{"compound": "GaS", "space_group": "R-3m, no. 166", "method": "r2SCAN+rVV10", "unit cell volume (hexagonal axes, 12 atoms) [Å³]": 259.0}
{"compound": "Pd5AgTe", "space_group": "P4/mmm, no. 123", "method": "r2SCAN meta-GGA", "unit cell volume (Z = 1) [Å³]": 120.1}
{"compound": "MnNi12Zn3", "space_group": "P4/mmm, no. 123", "method": "r2SCAN meta-GGA", "cell volume V (16 atoms) [Å³]": 176.6}
{"compound": "HfSiC2", "space_group": "P63mc, no. 186", "method": "PET-OMat-S (machine-learned potential)", "volume of the unit cell [Å³]": 106.9, "number of formula units Z": 2}
{"compound": "ReGaGe", "space_group": "P4/nmm, no. 129", "method": "r2SCAN+rVV10", "volume of the unit cell (6 atoms) [Å³]": 85.92}
{"compound": "Sr3Tm2Ge3O12", "space_group": "Ia-3d, no. 230", "method": "r2SCAN meta-GGA", "cell volume (Z = 8) [Å³]": 2211}
{"compound": "Cr3Si-type Mo3Si", "method": "HISS", "unit-cell volume (8 atoms) [Å³]": 113.6}
{"compound": "InGaTe3", "space_group": "Cc, no. 9", "method": "r2SCAN meta-GGA", "volume of the unit cell (Z = 4) [Å³]": 693.2, "volume per atom [Å³]": 34.66}
{"compound": "LiSrBi", "space_group": "P4/nmm, no. 129", "method": "DFT (PBEsol)", "unit cell volume [Å³]": 170.9, "number of formula units Z": 2}
{"compound": "Ca4(O2)F6", "space_group": "Cmmm", "method": "r2SCAN+rVV10", "volume of the conventional unit cell (24 atoms) [Å³]": 318.2}
{"compound": "MgGaAlS3Te", "space_group": "P1, no. 1", "method": "PBEsol+D3", "conventional cell volume [Å³]": 164.9, "number of formula units Z": 1, "volume per atom [Å³]": 23.56}
{"compound": "Sb8Te3", "space_group": "R-3m, no. 166", "method": "r2SCAN+D4", "volume of the unit cell (hexagonal axes, 33 atoms) [Å³]": 1112}